| crystal | space group | system | functional | remark | result |
|---|---|---|---|---|---|
| palmierite-type strontium orthophosphate | - | O vacancy (VO), site 18h at 0.16 0.84 0.57, in the growth that favours it most | r²SCAN with HSE06 band edges | further charges may be stable | defect formation energy with EF halfway between the VBM and CBM 1.01 eV |
| SrCa2P | R-3m | - | r²SCAN+rVV10 | - | interband part of Im ε(ω) at a photon energy of 0.5 eV 24; interband part of Im ε(ω) at a photon energy of 0.75 eV 20; interband part of Im ε(ω) at a photon energy of 1 eV 15; interband part of Im ε(ω) at a photon energy of 1.25 eV 11; interband part of Im ε(ω) at a photon energy of 1.5 eV 8.0; interband part of Im ε(ω) at a photon energy of 2 eV 4.2 |
| Au8Ag3 | C2/m | (100) surface, 8.8 Å film | PET-OMat-S (machine-learned potential) | - | γ_surf 0.9 J/m² |
| Ca2Ag3Cl8 | C2/m | - | r²SCAN+rVV10 | - | Ag–Cl nearest-neighbor distance 2.57 Å; Ca–Cl nearest-neighbor distance 2.68 Å |
| K2CaSnO4 | P2/m | neutral K vacancy (VK) (site 2 of 2), 32-atom cell | r²SCAN+D3(BJ)-ATM | - | net spin magnetisation per cell 1 μB; maximum local spin moment 0.145 μB |
| vacancy-ordered double perovskite cesium hexachlorotungstate(IV) | - | - | r²SCAN+U+rVV10 | - | Cs-projected ⟨ωph⟩ 58 cm⁻¹; W-projected ⟨ωph⟩ 131 cm⁻¹; Cl-projected ⟨ωph⟩ 171 cm⁻¹ |
| melt-quenched amorphous Zn35.1Sn9.9O55 | - | - | r²SCAN+rVV10 | a learned potential made the glass | specific heat capacity in the harmonic approximation at 500 K 0.523 J g⁻¹ K⁻¹; specific heat capacity in the harmonic approximation at 600 K 0.537 J g⁻¹ K⁻¹ |
| PdSeO3 (palladium(II) selenite) | C2/m | - | r²SCAN+rVV10 and r²SCAN | - | αe 1.02; electron polaron binding energy 61 meV; electron polaron effective mass 1.5 m_e; effective LO phonon energy ħω_LO 61 meV |
| Ir3Ga on amorphous HfSiO4 | - | - | r2SCAN | a learned potential made the glass; this method failed a lab check: effective work function on HfO₂ | EWF 4.74 eV |
| CaMnSnO4 | Imma | - | r²SCAN+U | - | E_hull 52 meV per atom; ρ_calc 4.81 g cm⁻³; formation energy with SOC -2.357 eV atom⁻¹ |
| C8H4N4O2Pb | C2221 | hole transport | r²SCAN with spin–orbit coupling | - | Seebeck coefficient at 900 K and a carrier concentration of 1e+18 cm⁻³ 778 uV/K; Seebeck coefficient at 900 K and a carrier concentration of 1e+19 cm⁻³ 580 uV/K; Seebeck coefficient at 900 K and a carrier concentration of 1e+20 cm⁻³ 381 uV/K; Seebeck coefficient at 900 K and a carrier concentration of 1e+21 cm⁻³ 179 uV/K |
| TaAg2 | Cmcm | - | r2SCAN | - | E_f 0.5 eV atom⁻¹ |
| TiMoSe4 | C2/m | - | r²SCAN+D3(BJ) | - | unit cell dimension a 26.20 Å; b-axis length 3.361 Å; c-axis length 5.905 Å; ρ_calc 6.027 g cm⁻³; mean NN distance 2.528 Å; cell angle beta (conventional cell) 102.9 ° |
| CuC4N2H4Cl2 | C2/m | sheet, 1 layer | BEEF-vdW | - | magnetic moment 0.1 μ_B/atom |
| ferroelectric orthorhombic ZrO2(100) on top of tetragonal Ba3SiO5(001) | - | - | r²SCAN+rVV10 | - | interface separation energy 1.34 J/m²; minimum interfacial distance 1.93 Å; dipole-induced potential shift at the interface 3.40 eV |
| CdBiAsO5 | P-1 | -3% biaxial strain in the (001) plane | PBEsol | - | V/N 14 Å³/atom |
| PuTl3 | Pm-3m | +4.5% biaxial strain in the (111) plane, other dimensions held | LDA | - | DOS within ~0.4 eV of EF 1.938 states/eV per atom; total energy per atom referenced to zero strain 41.61 meV per atom; direction-averaged in-plane stress σip (positive for tension) 5.204 GPa |
| melt-quenched amorphous Al26.8Y9.9Si2.8O60.6 | - | - | r²SCAN+rVV10 | a learned potential made the glass | volumetric mass density 3.672 g cm⁻³; elastic modulus (E) 134.704 GPa; mean cationic coordination number ⟨CN⟩ 4.948; average bond length 1.956 Å; formation energy -3.385 eV atom⁻¹ |
| BaSb2B2O7 | R32 | - | GW (G0W0@r²SCAN) | - | calculated bandgap 4.5 eV |
| C16H12Ag2N8 | P-1 | - | r²SCAN+rVV10 | - | elastic tensor component C24 1.7 GPa; elastic tensor component C25 -6.2 GPa; elastic tensor component C26 -2.0 GPa; elastic tensor component C34 -0.1 GPa; elastic tensor component C35 -8.1 GPa; elastic tensor component C36 0.7 GPa |
| Nb3W5 | Im-3m | - | r2SCAN | - | absorption cross section per unit volume of a small sphere in water from 400 to 700 nm 12 μm²/μm³; absorption cross section per unit volume of a small sphere in water from 700 to 1350 nm 4.2 μm²/μm³ |
| H2VO3 | C2/c | substitutional Ta impurity at the vanadium site (Ta_V), 12.5% Ta | r²SCAN+D3(BJ) | - | net spin magnetisation per cell 8 μB; maximum local spin moment 1.044 μB |
| ZrCuAl2 | R-3m | - | r2SCAN | - | free-carrier plasma energy without interband screening 3.21 eV; lowest of the three principal unscreened plasma energies 2.79 eV; lowest-energy plasmon 16.28 eV; absorptance averaged over the solar spectrum in the opaque limit 44 %; luminous transmittance T_lum for a 10 nm thin film 20 %; bandwidth of hyperbolic dispersion 0.00 eV |
| CuGaAl2 | P4/mmm | - | r2SCAN | - | copper 3d density of states at the Fermi energy per eV per copper atom 0.073; gallium 4s density of states at the Fermi energy per eV per gallium atom 0.10; gallium 4p density of states at the Fermi energy per eV per gallium atom 0.20; aluminum 3p density of states at the Fermi energy per eV per aluminum atom 0.25 |
| Ca2YFe3O8 | P4/mmm | - | PBEsol | - | DOS within ~0.4 eV of EF 0.382 states/eV per atom; DOS spin polarization near EF -55.34 %; maximum local spin moment 2.858 μB |
| melt-quenched amorphous Hf22Si11.3O66.7 | - | - | r²SCAN with HSE06's shift | a learned potential made the glass | calculated optical band gap (Tauc) 5.778 eV; n (λ = 633 nm) 1.885 |
| ordered MgPb2Te0.5S0.5Se2 | C2/m | - | HISS | - | V/N 27 Å³/atom |
| LuAlSi | Cmcm | - | r2SCAN | - | intrinsic resistivity at 300 K 14 μΩ·cm |
| Na2MnSe2 | Ibam | - | r²SCAN+rVV10 | - | Mn–Se nearest-neighbor distance 2.51 Å; Na–Se nearest-neighbor distance 2.89 Å |
| CaGa2MoO6 | C2/c | - | r²SCAN+U | - | modulus of elasticity in shear 54.3 GPa; elastic modulus (E) 146 GPa; negative ratio of transverse to axial strain 0.35; ρ_calc 4.99 g cm⁻³; hydrostatic bulk modulus 157 GPa; universal elastic anisotropy index 0.80 |
| tetragonal MgF2(100)/β-Mg2V2O7(001) heterointerface | - | - | r²SCAN+rVV10 with HSE06 band edges | - | valence band lineup (film measured from the substrate) -2.74 eV; conduction band lineup (film measured from the substrate) 2.67 eV |
| tetragonal silicon(IV) sulfide | I-42d | - | r²SCAN+rVV10 | - | indirect exciton binding energy including ionic screening 0.1202 eV; binding energy of the lowest excitonic state corrected for screening by lattice polarisation 0.1202 eV; radius aX of the lowest-lying exciton (lattice polarisation included) 8.6 Å; upper phonon energy cutoff capturing nine-tenths of the lattice contribution to screening 73 meV; relative reduction in binding energy of the lowest exciton (direct or indirect) due to ionic screening 34 % |